Calculated properties

Calculations on LaCr3 (I4/mmm) with PET-OMat, harmonic, on a structure that the potential relaxed and DFT didn't yield an edge ratio ν$_{high}$/ν$_{low}$ of the lowest-lying vibrational band gap predicted by an ML potential (1 for a gapless spectrum) of 1, a zero-point energy from a machine-learned potential of 36.7 meV atom⁻¹ and a MLIP vibrational entropy S$_{vib}$ at 298 K of 130.8 J/(mol K).
Calculations on Mg$_3$GeN (Pm$\bar{3}$m, cubic) with r2SCAN yield a convex hull distance ΔE$_{hull}$ of 100 meV atom⁻¹, an E$_{coh}$ of 3.28 eV per atom, a D(E$_F$) of 0.59 per eV per atom, a γ$_{bare}$ of 6.90 mJ/(mol K²) and a volumetric mass density of 3.48 g/cc.
Calculations on Mn$_{20}$Si$_{12}$C (P2/m, monoclinic) with r2SCAN yield a convex hull distance ΔE$_{hull}$ of 3 meV atom⁻¹, an E$_{coh}$ of 4.25 eV per atom, a D(E$_F$) of 0.44 per eV per atom, a γ$_{bare}$ of 34.3 mJ/(mol K²) and a volumetric mass density of 5.97 g/cc.
With PBEsol+DMFT, we obtain for cubic Ni3AgN (Pm-3m) a Sommerfeld constant of 27.040 mJ/(mol K²).
With r2SCAN, we obtain for LiEu$_2$AlSi$_2$ (Ibam, orthorhombic) a convex hull distance ΔE$_{hull}$ of 0.0 meV atom⁻¹, an E$_{coh}$ of 3.68 eV per atom, a D(E$_F$) of 0.46 per eV per atom, a γ$_{bare}$ of 6.48 mJ/(mol K²) and a volumetric mass density of 4.94 g/cc.
With r2SCAN+rVV10, we obtain for a-Si$_{0.78}$Al$_{0.22}$O$_{0.45}$N$_{0.96}$ (remark: a learned potential made the glass) a vibrational entropy S$_{vib}$ at 300 K of 1.34 k_B per atom and an E$_{ZPE}$ of 107 meV atom⁻¹.
Calculations on Ti$_2$S (P6$_3$/mmc, hexagonal) with PBEsol+DMFT yield a Sommerfeld constant of 5.382 mJ/(mol K²).
With r2SCAN, we obtain for RbNa2BO3 (Pmmn) a Cv (T = 50 K) of 30.1 J/(mol K), a Cv (T = 100 K) of 72.1 J/(mol K), a Cv (T = 200 K) of 112.7 J/(mol K), a Cv (T = 298 K) of 130.9 J/(mol K), a Cv (T = 600 K) of 156.8 J/(mol K) and a Cv (T = 1000 K) of 167.3 J/(mol K).
With r2SCAN+rVV10, we obtain for Y$_2$Sb (P4/nmm, tetragonal) a convex hull distance ΔE$_{hull}$ of 6 meV atom⁻¹, an E$_{coh}$ of 4.81 eV per atom, a D(E$_F$) of 0.62 per eV per atom, a γ$_{bare}$ of 4.35 mJ/(mol K²), a volumetric mass density of 5.91 g/cc and a ΔE$_f$ with SOC of -0.987 eV per atom.
Calculations on anosovite-type tritantalum pentanitride (Ta3N5) with r2SCAN, harmonic, at constant volume yield a lattice specific heat at 298 K in the harmonic approximation (r2SCAN) of 143.2 J/(mol K).
Calculations on BaAu$_2$SnBi (P2$_1$/m, monoclinic) with r2SCAN+rVV10 yield a convex hull distance ΔE$_{hull}$ of 0.0 meV atom⁻¹, an E$_{coh}$ of 3.80 eV per atom, a D(E$_F$) of 0.34 per eV per atom, a γ$_{bare}$ of 3.95 mJ/(mol K²), a volumetric mass density of 10.51 g/cc and a ΔE$_f$ with SOC of -0.620 eV per atom.
With r2SCAN+U, we obtain for CePu$_2$O$_4$ (Fd$\bar{3}$m, cubic) a convex hull distance ΔE$_{hull}$ of 145 meV atom⁻¹, a D(E$_F$) of 0.48 per eV per atom, a γ$_{bare}$ of 7.98 mJ/(mol K²), a volumetric mass density of 9.11 g/cc and a DOS at the Fermi level (SOC included) of 0.44 per eV per atom.
With r2SCAN, we obtain for Ba3EuF10 (P-1) a convex hull distance ΔE$_{hull}$ of 12 meV atom⁻¹, an E$_{coh}$ of 5.06 eV per atom, a D(E$_F$) of 0.35 per eV per atom, a γ$_{bare}$ of 11.6 mJ/(mol K²) and a volumetric mass density of 5.39 g/cc.
Calculations on Sr4IrO6 (R-3c) (element: Sr) with harmonic phonons in HSE06 (with PBEsol+U's Born charges) yield an upper edge divided by lower edge of the lowest-frequency gap in the HSE06 phonon spectrum (set to 1 without a gap) of 1.02, a HSE06 zero-point energy of 51.4 meV atom⁻¹, a HSE06 vibrational entropy S$_{vib}$ at 298 K of 271 J/(mol K), an isochoric phonon heat capacity at 298 K (harmonic, HSE06 hybrid functional) of 231 J/(mol K), an average vibrational frequency of Sr (HSE06) of 143 cm^-1 and a HSE06 mean force constant of Sr of 125 N/m.
Calculations on Ag$_2$Pd$_3$O$_8$ (C2/m, monoclinic) with r2SCAN yield a convex hull distance ΔE$_{hull}$ of 63 meV atom⁻¹, an E$_{coh}$ of 3.48 eV per atom, a D(E$_F$) of 0.38 per eV per atom, a γ$_{bare}$ of 11.6 mJ/(mol K²) and a volumetric mass density of 6.81 g/cc.
Calculations on Hf$_8$Ti$_2$FeSb$_5$ (I422, tetragonal) with r2SCAN yield a convex hull distance ΔE$_{hull}$ of 0.0 meV atom⁻¹, an E$_{coh}$ of 5.40 eV per atom, a D(E$_F$) of 0.66 per eV per atom, a γ$_{bare}$ of 25.1 mJ/(mol K²), a volumetric mass density of 11.24 g/cc and a ΔE$_f$ with SOC of -0.544 eV per atom.
Calculations on NbV$_4$Ga$_3$ (P4/mmm, tetragonal) (double counting: fixed, bands: r2scan, kelvin: 600) with r2SCAN+DMFT at 600 K with a fixed double counting yield a DMFT magnetic-ion character of the band-edge states (lesser of the two edge values, 0 if there is no gap or a broad band defines it) of 0.00 % and an electronic heat capacity coefficient by DMFT of 31.2 mJ/(mol K²).
With r2SCAN+U, we obtain for SrMnP$_2$O$_7$ (strontium manganese diphosphate) (P2$_1$/c, monoclinic) a Cv (T = 50 K) of 34 J/(mol K), a Cv (T = 100 K) of 85 J/(mol K), a Cv (T = 200 K) of 146 J/(mol K), a Cv (T = 298 K) of 184 J/(mol K), a Cv (T = 600 K) of 239 J/(mol K) and a Cv (T = 1000 K) of 260 J/(mol K).
With PBEsol+DMFT, we obtain for Sc2TaFe (Imm2) a Sommerfeld constant of 7.208 mJ/(mol K²).
Calculations on Zr5Zn4Al (P4/mmm) with r2SCAN yield a convex hull distance ΔE$_{hull}$ of 39 meV atom⁻¹, an E$_{coh}$ of 4.13 eV per atom, a D(E$_F$) of 0.44 per eV per atom, a γ$_{bare}$ of 10.3 mJ/(mol K²) and a volumetric mass density of 6.67 g/cc.
Calculations on NbIr2Cu (I4/mmm) with PBEsol+DMFT yield a Sommerfeld constant of 5.444 mJ/(mol K²).
Calculations on ZrPt$_2$Si$_2$ (P4/nmm, tetragonal) with r2SCAN yield a convex hull distance ΔE$_{hull}$ of 52 meV atom⁻¹, an E$_{coh}$ of 6.24 eV per atom, a D(E$_F$) of 0.40 per eV per atom, a γ$_{bare}$ of 4.70 mJ/(mol K²), a volumetric mass density of 11.06 g/cc and a ΔE$_f$ with SOC of -0.957 eV per atom.
Calculations on amorphous Zn60Ga15Sn14In11 oxide with r2SCAN+rVV10 (remark: a learned potential made the glass) yield a vibrational entropy S$_{vib}$ at 300 K of 2.63 k_B per atom and an E$_{ZPE}$ of 61.8 meV atom⁻¹.
With r2SCAN, we obtain for Au$_5$Sn co-doped with Ag (4 of 20 Au sites) and Ga (1 of 4 Sn sites) a volume change on formation from the elements of -3.87 %, a formation enthalpy of -0.0592 eV/atom and an energy above the convex hull of competing phases of 0.0073 eV/atom.